DFT results

Task: estimate the DFT-r2SCAN result for Ni2RhPd2 (space group R-3m, No. 166).
Answer: energy of formation 0.0 eV per atom

Task: estimate the r2SCAN+rVV10 result for Ta2MoSe2S4 (space group P3m1, No. 156).
Answer: volume 21 Å³ per atom

Q: What does r2SCAN shifted to the HSE06 gap give for KLiBiF6 (space group P-31c, No. 163)?
A: The refractive index at 589 nm (across c) is 1.57 and the refractive index at 589 nm (along c) is 1.53.

Q: What does HSE06 + SOC give for electrons in the conduction band of GaNb3O9 (space group Pmc2_1, No. 26)?
A: The Seebeck coefficient at 300 K (doping 1e+18 per cm³) is -614 μV/K, the Seebeck coefficient at 300 K (doping 1e+19 per cm³) is -416 μV/K, the Seebeck coefficient at 300 K (doping 1e+20 per cm³) is -225 μV/K and the Seebeck coefficient at 300 K (doping 1e+21 per cm³) is -79 μV/K.

Q: What does HISS give for a K3H2F(1 0 0) slab (space group Immm, No. 71) (film 3.9 angstroms in thickness)?
A: The surface electron affinity is 0.5 eV.

Q: What does r2SCAN+rVV10 with HSE06 band edges give for fluorine replacing tellurium in Cs2Te2 (space group Pbam, No. 55)?
A: The unpaired electrons (charge +1) is 0.00, the unpaired electrons (charge 0) is 1 and the unpaired electrons (charge -1) is 0.00.

Task: estimate the DFT-HSE06 result for CaGeP2 (space group C2/c, No. 15).
Answer: calculated least direct gap 1.54 eV and calculated band gap with spin-orbit coupling 1.54 eV

Q: What does r2SCAN+rVV10 give for a KPb2Br5(1 1 2) slab (space group I4/mcm, No. 140) (half a plane of Br termination above half a plane of K2Pb2, Br, half a plane of Br and Pb)?
A: The outer atoms move out from slab middle (Br) is -0.12 Å.